First-principles data

Compound & Symmetry & Theory & Computed onset above band gap [eV] & Onset of direct absorption at 10 per μm [eV] & Direct absorption at 589 nm [per μm] & Efficiency of an ideal solar cell 0.5 μm thick by direct absorption [%] \\
\hline
CaBi2RuO6 & C2 & r²SCAN shifted to the HSE06 gap & 0.05 & 2.49 & 2.4 & 25.2 \\
BiAsTe$_3$ & No. 11 & r²SCAN+rVV10 shifted to the HSE06 gap & 0.30 & 1.29 & 68 & 22.3 \\
ZrMoO$_4$ & No. 12 & r²SCAN+U shifted to the HSE06 gap & 0.02 & 3.69 & 4.9 & 24.4 \\
RuS2 & Pnnm & r²SCAN shifted to the HSE06 gap & 0.59 & 2.62 & 0.00 & 11.1 \\
Sr$_3$CeNp$_2$N$_6$ & No. 12 & r²SCAN shifted to the HSE06 gap & 0.02 & 1.45 & 17 & 32.6 \\
La$_2$Ti$_2$O$_5$Se$_2$ & No. 12 & r²SCAN shifted to the HSE06 gap & 0.37 & 3.23 & 1.1 & 18.7 \\
NaLiPaSe$_3$ & No. 11 & r²SCAN+rVV10 shifted to the HSE06 gap & 0.05 & 4.04 & 0.65 & 17.0 \\
BaLa$_2$RuO$_7$ & No. 14 & r²SCAN shifted to the HSE06 gap & 0.02 & 1.35 & 12 & 29.4 \\
TlMnAuS$_2$ & No. 67 & r²SCAN shifted to the HSE06 gap & 0.10 & 2.34 & 5.5 & 27.7 \\
ScCrTaO6 & P42nm & r²SCAN+U shifted to the HSE06 gap & 0.01 & 2.15 & 8.0 & 28.0 \\
K3TeCl & P21/m & r²SCAN+rVV10 shifted to the HSE06 gap & 0.27 & 3.56 & 0.00 & 10.5 \\
CaGeSe2 & P4/mmm & r²SCAN shifted to the HSE06 gap & 0.16 & 1.47 & 52 & 23.4 \\
Sr$_8$Bi$_4$OF$_2$ & No. 139 & r²SCAN+rVV10 shifted to the HSE06 gap & 0.14 & 2.27 & 8.0 & 28.0 \\
TlBaTeBr & No. 166 & r²SCAN+rVV10 shifted to the HSE06 gap & 0.11 & 2.93 & 0.00 & 12.7 \\
K$_2$PdS$_2$ & No. 71 & r²SCAN shifted to the HSE06 gap & 0.62 & 3.08 & 0.00 & 4.6 \\
Sr$_8$Bi$_4$H$_2$O & No. 139 & r²SCAN+rVV10 shifted to the HSE06 gap & 0.13 & 2.34 & 6.9 & 27.3 \\
Ba$_2$ScInSe$_5$ & No. 36 & r²SCAN+rVV10 shifted to the HSE06 gap & 0.11 & 3.11 & 0.00 & 15.8 \\
C$_{21}$H$_{15}$NS$_2$ & No. 2 & r²SCAN+rVV10 shifted to the HSE06 gap & 0.10 & 2.93 & 0.00 & 6.6 \\
MgMn2O4 & Imma & r²SCAN+U shifted to the HSE06 gap & 0.43 & 2.41 & 2.0 & 16.4 \\
Ba$_2$BiPaS$_6$ & No. 12 & r²SCAN+rVV10 shifted to the HSE06 gap & 0.08 & 2.94 & 0.00 & 7.5 \\
PdGeS$_3$ & No. 36 & r²SCAN+rVV10 shifted to the HSE06 gap & 0.47 & 2.27 & 0.00 & 14.4 \\
Ca$_3$Ag$_2$Si$_4$O$_{14}$ & No. 15 & r²SCAN shifted to the HSE06 gap & 0.20 & 3.47 & 0.00 & 8.8 \\
Na$_3$Bi$_2$SbS$_6$ & No. 12 & r²SCAN shifted to the HSE06 gap + SOC & 0.44 & 2.23 & 6.6 & 20.2 \\
RbBiTeSe & R3m & r²SCAN shifted to the HSE06 gap + SOC & 0.12 & 1.50 & 24 & 28.6 \\
pseudocubic CdIn$_2$Se$_4$ & - & r²SCAN+rVV10 shifted to the HSE06 gap & 0.04 & 3.03 & 3.8 & 24.9 \\
CuAuGa$_2$O$_4$ & No. 187 & r²SCAN shifted to the HSE06 gap & 1.95 & 3.50 & 0.00 & 0.7 \\
MgHg4S5 & P3m1 & r²SCAN+rVV10 shifted to the HSE06 gap & 0.01 & 2.34 & 8.5 & 24.1 \\
Na$_2$TlMnCl$_8$ & No. 2 & r²SCAN+U+rVV10 shifted to the HSE06 gap & 0.05 & 3.01 & 0.00 & 14.0 \\
AgHgPS$_4$ & No. 7 & r²SCAN shifted to the HSE06 gap & 0.43 & 3.19 & 0.00 & 4.4 \\
Cs$_2$Ni$_3$S$_4$ & No. 69 & r²SCAN shifted to the HSE06 gap & 0.41 & 2.99 & 0.00 & 5.5 \\
Cs$_2$RbInBi$_2$ & No. 72 & r²SCAN shifted to the HSE06 gap + SOC & 0.08 & 1.33 & 24 & 9.3 \\
CsPdHCl$_6$ & No. 2 & r²SCAN+rVV10 shifted to the HSE06 gap & 0.07 & 2.46 & 0.00 & 15.6 \\